Computed values

ordered W0.25Mo0.75Fe2 (R3m, No. 160) by r2SCAN meta-GGA → W 5d PDOS at E_F (states/eV/W atom) 1.09, Mo 4d PDOS at E_F (states/eV/Mo atom) 1.35, Fe 3d PDOS at E_F (states/eV/Fe atom) 0.73